Crystal & Symmetry & System & Theory & Remark & Result \\
\hline
NbS$_{2}$Br$_{2}$ & C2/m & sheet, 2 layers & MACE-MPA-0+D3(BJ) (machine-learned potential) & - & cleavage energy 0.38 J/m² \\
NiZn$_{4}$ & I4/m & (231) face, no spin & r²SCAN & - & work function 4.48 eV \\
Sn$_{2}$Mo$_{2}$S$_{5}$Se$_{3}$ & Cm & P on the S site (PS) (next to 3 Sn), 1 in 15 & r2SCAN+D3(BJ) & - & substitution energy 1.56 eV \\
LiBePO$_{4}$ & R3 & - & r2SCAN shifted to the HSE06 gap & - & onset of direct absorption at 1 per μm 9.00 eV; calculated onset above band gap 0.71 eV; onset of direct absorption at 10 per μm 9.87 eV; direct absorption at 589 nm 0.00 per μm; efficiency of an ideal solar cell 0.5 μm thick by direct absorption 0.0 % \\
ScV$_{2}$Ge & Cmcm & - & r²SCAN & the magnetic order is undecided & net moment 0.10 μB per atom \\
TaGe$_{2}$ & P6$_{2}$22 & at 600 K & r²SCAN & - & median free path (heat carriers) 21 nm; median speed (heat carriers) 2.8 km/s; median lifetime (heat carriers) 7.6 ps \\
Na$_{2}$SbO$_{3}$F & I4mm & - & r2SCAN+D3(BJ) & - & mean electronic relative permittivity 2.829; long-wavelength refractive index (mean over directions) 1.682; birefringence (extraordinary less ordinary index) -0.121 \\
C13H16N2O9 & P21 & - & HSE06 & - & calculated least direct gap 4.77 eV; calculated band gap with spin-orbit coupling 4.77 eV \\
YSc$_{2}$N$_{3}$ & P$\bar{3}$m1 & - & HSE06 + SOC & - & undoped Seebeck coefficient with scattering by density of states (600 K) -372 μV/K; undoped Seebeck coefficient with scattering by density of states (900 K) -305 μV/K \\
film of I4$_{1}$/a BaMoO$_{4}$(112) on P$\bar{3}$m1 Ge$_{2}$As$_{2}$Te$_{5}$(0001) & - & - & r2SCAN+rVV10 with HSE06 band edges & - & valence offset (film less substrate) -3.32 eV; conduction offset (film less substrate) 1.75 eV \\
SrCuPaS$_{4}$ & P2$_{1}$/m & - & r²SCAN & - & energy of formation -1.67 eV per atom \\
alpha-Li$_{3}$BO$_{3}$ & - & vacant O site (VO), site 4e at 0.47 0.14 0.4 & HSE06 & - & transition level above valence band (-1/-2) 6.81 eV; transition level below conduction band (-1/-2) 0.46 eV \\
LiVMoO$_{4}$Cl & P2$_{1}$/m & - & r2SCAN+U & - & net moment 0.00 μB per atom \\
LaAs$_{2}$P & Pm & holes & r2SCAN + SOC & The undoped crystal's own electrons and holes change the coefficient by 10 μV/K or more up to 10¹⁹ per cm³ at 300 K, up to 10²⁰ at 600 K and up to 10²¹ at 900 K, and the second set's often at heavier doping and lower temperature too. Those values, of which some even have their sign reversed, hang on the overlap, and on giving electrons and holes the same relaxation time. r2SCAN can close a real gap. HSE06 gives these bands no gap & highest power factor over relaxation time (with a coefficient of at least 100 microvolt per K, 300 K) 33 ×10¹⁰ W/(m K² s) \\
MgCdSe$_{2}$ & Pc & - & r2SCAN+rVV10 & - & field gradient Vzz (Mg) 1.49 ×10²¹ V/m²; field gradient's asymmetry (Mg) 0.10; quadrupole coupling size (Mg) 7.18 MHz; highest NQR line (Mg) 2.15 MHz; field gradient Vzz (Cd) 3.03 ×10²¹ V/m²; field gradient's asymmetry (Cd) 0.72 \\
LiLuNiSn & F$\bar{4}$3m & +2% biaxial strain in the (001) plane & r²SCAN & - & lowest optical phonon at the zone centre (negative if imaginary) 135.4 cm⁻¹ \\